1. C16H15CdClN2O2S in P-1: r2SCAN+rVV10 minimum cadmium–oxygen bond distance d_min 2.22 Å, minimum hydrogen–chlorine bond distance d_min 2.48 Å
2. Rb2B2Se7 in C2/c: r2SCAN+rVV10 minimum boron–selenium bond distance d_min 2.04 Å, minimum rubidium–selenium bond distance d_min 3.40 Å
3. AlTaVO6 in P42nm: r2SCAN+U minimum aluminum–oxygen bond distance d_min 1.90 Å, minimum vanadium–oxygen bond distance d_min 1.91 Å, minimum tantalum–oxygen bond distance d_min 1.94 Å
4. La8NiIr3Au4 in R-3m: r2SCAN minimum lanthanum–iridium bond distance d_min 2.90 Å, minimum lanthanum–nickel bond distance d_min 2.92 Å, minimum lanthanum–gold bond distance d_min 3.15 Å
5. C7H2NBr2Cl in P2_1/m: r2SCAN+rVV10 minimum carbon–hydrogen bond distance d_min 1.08 Å, minimum carbon–nitrogen bond distance d_min 1.16 Å, nearest-neighbour spacing d(C–C) 1.38 Å, minimum carbon–chlorine bond distance d_min 1.72 Å, minimum carbon–bromine bond distance d_min 1.88 Å
6. Sr2Pb3SnSe6 in C2/m: r2SCAN+rVV10 minimum tin–selenium bond distance d_min 3.03 Å, minimum lead–selenium bond distance d_min 3.07 Å, minimum strontium–selenium bond distance d_min 3.07 Å
7. BaAuGe in P6_3/mmc: r2SCAN minimum gold–germanium bond distance d_min 2.58 Å, minimum barium–gold bond distance d_min 3.56 Å
8. Ti5NbSn2 in I4/mmm: r2SCAN minimum titanium–niobium bond distance d_min 2.83 Å, nearest-neighbour spacing d(Ti–Ti) 2.83 Å, minimum titanium–tin bond distance d_min 2.92 Å
9. C36H30As2N2O4Pd in P-1: r2SCAN+rVV10 minimum hydrogen–carbon bond distance d_min 1.08 Å, minimum nitrogen–oxygen bond distance d_min 1.23 Å, nearest-neighbour spacing d(C–C) 1.39 Å, minimum carbon–arsenic bond distance d_min 1.93 Å, minimum nitrogen–palladium bond distance d_min 2.02 Å
10. K2SrNpSe4 in P2/m: r2SCAN+rVV10 minimum neptunium–selenium bond distance d_min 2.80 Å, minimum strontium–selenium bond distance d_min 3.07 Å, minimum potassium–selenium bond distance d_min 3.22 Å
11. Mg9Ag11In4 in Cmmm: r2SCAN minimum magnesium–silver bond distance d_min 2.83 Å, nearest-neighbour spacing d(Ag–Ag) 2.88 Å, minimum magnesium–indium bond distance d_min 2.91 Å
12. Ca2YHfSb4 in P2/m: r2SCAN+rVV10 minimum hafnium–antimony bond distance d_min 2.93 Å, minimum yttrium–antimony bond distance d_min 3.05 Å, minimum calcium–antimony bond distance d_min 3.11 Å
13. KNaCe2Se4 in P2/m: r2SCAN+rVV10 minimum cerium–selenium bond distance d_min 2.97 Å, minimum sodium–selenium bond distance d_min 3.18 Å, minimum potassium–selenium bond distance d_min 3.21 Å
14. CaRu2Zn3 in P6/mmm: r2SCAN minimum ruthenium–zinc bond distance d_min 2.57 Å, minimum calcium–ruthenium bond distance d_min 3.03 Å
15. Zr3NiGa3 in C2/m: r2SCAN minimum nickel–gallium bond distance d_min 2.35 Å, nearest-neighbour spacing d(Ga–Ga) 2.51 Å, minimum zirconium–gallium bond distance d_min 2.77 Å
16. Zr4C3 in C2/m: r2SCAN minimum zirconium–carbon bond distance d_min 2.26 Å
17. RhTe in P2_1/c: r2SCAN minimum rhodium–tellurium bond distance d_min 2.62 Å
18. Ti2NbPtN in P4/mmm: r2SCAN minimum titanium–nitrogen bond distance d_min 2.04 Å, minimum niobium–nitrogen bond distance d_min 2.11 Å, minimum niobium–platinum bond distance d_min 2.89 Å
19. VCr3 in Immm: r2SCAN nearest-neighbour spacing d(Cr–Cr) 2.55 Å, minimum vanadium–chromium bond distance d_min 2.55 Å
20. PdAu3In2 in C2/m: r2SCAN minimum palladium–indium bond distance d_min 2.77 Å, minimum gold–indium bond distance d_min 2.79 Å, nearest-neighbour spacing d(Au–Au) 2.84 Å
21. Ag3PbCl2F6 in C2/m: r2SCAN minimum lead–fluorine bond distance d_min 2.08 Å, minimum silver–fluorine bond distance d_min 2.42 Å, minimum silver–chlorine bond distance d_min 2.48 Å
22. Cs8Au4HBr3 in R-3m: r2SCAN+rVV10 minimum cesium–hydrogen bond distance d_min 3.42 Å, minimum cesium–gold bond distance d_min 3.55 Å, minimum cesium–bromine bond distance d_min 3.56 Å
23. Ba3NbO6 in P1: r2SCAN minimum niobium–oxygen bond distance d_min 1.90 Å, minimum barium–oxygen bond distance d_min 2.57 Å
24. HoAlGe in Cmcm: r2SCAN minimum aluminum–germanium bond distance d_min 2.70 Å, minimum holmium–germanium bond distance d_min 2.92 Å
25. BaPt4Ga4 in P4_2/nmc: r2SCAN minimum platinum–gallium bond distance d_min 2.53 Å, minimum barium–platinum bond distance d_min 3.25 Å
26. ZrMnSb2 in P-3m1: r2SCAN minimum manganese–antimony bond distance d_min 2.80 Å, minimum zirconium–antimony bond distance d_min 2.94 Å
27. ZrTiCr4 in F-43m: r2SCAN nearest-neighbour spacing d(Cr–Cr) 2.51 Å, minimum titanium–chromium bond distance d_min 2.95 Å, minimum zirconium–chromium bond distance d_min 2.95 Å
28. CaScCr2O8 in I-4m2: r2SCAN+U minimum chromium–oxygen bond distance d_min 1.63 Å, minimum scandium–oxygen bond distance d_min 2.17 Å, minimum calcium–oxygen bond distance d_min 2.28 Å
29. La2Cu2Ag3 in C2/m: r2SCAN nearest-neighbour spacing d(Cu–Cu) 2.48 Å, minimum copper–silver bond distance d_min 2.68 Å, minimum lanthanum–copper bond distance d_min 2.96 Å
30. TaIrB in Pmma: r2SCAN nearest-neighbour spacing d(B–B) 1.90 Å, minimum iridium–boron bond distance d_min 2.27 Å, minimum tantalum–boron bond distance d_min 2.45 Å
31. Ca3YPd8 in R3m: r2SCAN nearest-neighbour spacing d(Pd–Pd) 2.69 Å, minimum calcium–palladium bond distance d_min 3.13 Å, minimum yttrium–palladium bond distance d_min 3.15 Å
32. Gd6WO12 in R-3: r2SCAN minimum tungsten–oxygen bond distance d_min 1.94 Å, minimum gadolinium–oxygen bond distance d_min 2.22 Å